[r2SCAN+U] gamma-Co2O4Si: magnetic moment = 0.9 μB per atom